Computed values

[r2SCAN+rVV10 with HSE06 band edges] Ta3N5(110) deposited on CaWO4(001): VBO (Ta3N5 relative to CaWO4) = 2.87 eV, CBO (Ta3N5 relative to CaWO4) = -0.48 eV
[SG4] Rh2Ni4In7Sn in Pm, on the lattice of Rh2Pt4In7Sn: calculated band-gap energy = 0.00 eV
[r2SCAN+rVV10] NaTlZnCl4 in P2_1/m: VB1–VB2 splitting = 0.00 eV
[r2SCAN+rVV10] Ba4SbOTe in Cmcm: σ_abs/V for a small spherical nanoparticle in water at λ = 400–700 nm = 9.1 μm²/μm³, σ_abs/V for a small spherical nanoparticle in water at λ = 700–1350 nm = 9.3 μm²/μm³
[r2SCAN+rVV10] scandium(III) telluride(10-1) surface in P2_1/m, Te-terminated, with Te and Sc beneath: perpendicular relaxation of the outermost tellurium atoms away from the slab's central plane = 0.04 Å
[r2SCAN] Fe6NiIr in P4/mmm: 3d-projected local density of states at the Fermi level per eV per iron atom = 0.30, 3d-projected local density of states at the Fermi level per eV per nickel atom = 0.60, 5d-projected local density of states at the Fermi level per eV per iridium atom = 0.25
[r2SCAN] AgCu2SbTe4 in I-42m, under 6 GPa pressure: frequency of the lowest Γ-point optical mode (negative values denote imaginary frequencies) = 20.67 cm^-1
[r2SCAN+SOC] RbInW2O8 in P-3m1, p-type conduction: maximum S²σ/τ at 300 K = 20 ×10¹⁰ W/(m K² s), maximum S²σ/τ at 600 K = 25 ×10¹⁰ W/(m K² s), maximum S²σ/τ at 900 K = 25 ×10¹⁰ W/(m K² s)
[r2SCAN] MgPd2Pt5 in I4/mmm (remark: metallic, and in good metals electrons carry most of the heat): B/G = 2.78, longitudinal sound velocity = 4.38 km s⁻¹, transverse sound velocity = 2.16 km s⁻¹, mean sound speed = 2.43 km s⁻¹, Debye temp. = 292 K, amorphous limit of the lattice thermal conductivity = 0.79 W/(m K)
[SevenNet-l3i5 (machine-learned potential)] Mg2Cd4TeSSe4 in C2/m, under biaxial strain of -1.5% in the (001) plane: frequency of the lowest Γ-point optical mode (negative values denote imaginary frequencies) = 39.87 cm^-1
[r2SCAN+SOC] InCr5Se8 in C2/m: magnetocrystalline anisotropy K = 0.055 MJ/m³, E_MAE = 0.021 meV per magnetic atom, μ₀M_spin = 0.58 T
[r2SCAN+U+rVV10] Li5CrI8 in Cmmm: hydrostatic pressure coefficient of the energy gap = -50.6 meV/GPa, calculated change in band gap per unit volumetric strain = 0.97 eV, calculated V(∂Eg^dir/∂V) = 0.58 eV, fractional change in magnetic moment per fractional change in volume = 0.12, bulk modulus = 19.2 GPa